We ran r2SCAN on CaAgGe2 in P21/m and found that its density of electronic states at ε$_{F}$ is 0.24 per eV per atom.
We ran r2SCAN on orthorhombic CuSi$_{3}$P$_{4}$ in Fmm2 and found that its density of electronic states at ε$_{F}$ is 0.19 per eV per atom.
When tetragonal Ga$_{3}$Cu$_{4}$RhLa$_{2}$ in P$\bar{4}$m2 is calculated with r2SCAN, the density of electronic states at ε$_{F}$ is 0.59 per eV per atom.
When VPd9In2 in P4/mmm is calculated with r2SCAN, the density of electronic states at ε$_{F}$ is 0.63 per eV per atom.
We ran r2SCAN on tetragonal InZnAg$_{6}$ in P4/mmm and found that its density of electronic states at ε$_{F}$ is 0.27 per eV per atom.
We ran r2SCAN on TaIr3 in P63/mmc and found that its density of electronic states at ε$_{F}$ is 0.33 per eV per atom.
We ran r2SCAN on orthorhombic InCo$_{2}$La$_{2}$ in Immm and found that its density of electronic states at ε$_{F}$ is 0.96 per eV per atom.
We ran r2SCAN on monoclinic In$_{2}$AuLa$_{2}$ in C2/m and found that its density of electronic states at ε$_{F}$ is 0.73 per eV per atom.
We ran r2SCAN on Mg4InGa2 in R-3m and found that its density of electronic states at ε$_{F}$ is 0.28 per eV per atom.
We ran r2SCAN on orthorhombic Zn$_{3}$Mg$_{2}$Sr in Cmcm and found that its density of electronic states at ε$_{F}$ is 0.41 per eV per atom.
When orthorhombic Bi$_{2}$InPd$_{3}$ in Cmcm is calculated with r2SCAN, the density of electronic states at ε$_{F}$ is 0.46 per eV per atom.
When Sr2CoGe2 in C2/m is calculated with r2SCAN, the density of electronic states at ε$_{F}$ is 0.31 per eV per atom.
We ran r2SCAN on orthorhombic Mg$_{2}$ScLa$_{3}$ in Cmmm and found that its density of electronic states at ε$_{F}$ is 1.24 per eV per atom.
We ran r2SCAN on tetragonal Zn$_{4}$YSr$_{3}$ in P4/mmm and found that its density of electronic states at ε$_{F}$ is 0.64 per eV per atom.
We ran r2SCAN on tetragonal AuIrCa$_{2}$C in P4/mmm and found that its density of electronic states at ε$_{F}$ is 0.29 per eV per atom.
We ran r2SCAN on Ti3N2S in P63/mmc and found that its density of electronic states at ε$_{F}$ is 0.33 per eV per atom.